Computed values

r²SCAN gives tetragonal Mg1 S4 Si1 Tl2 (I-42m, #121) an energy offset between the first and second valence bands of 0.37 eV.